Sn₃Y₅ [P6₃/mcm] / r²SCAN / unit-cell volume 458.1 Å³ / number of atoms in the cell 16
CdAg₂GeTe₄ [I-4] / r²SCAN / unit-cell volume (16 atoms) 516.8 Å³
PbAu₈Si [P-42m] / r²SCAN / unit-cell volume (10 atoms) 202.8 Å³
ordered MgI₁.₅Br₀.₅ [C2/m] / r2SCAN+rVV10 / unit-cell volume 789.4 Å³ / number of atoms in the cell 24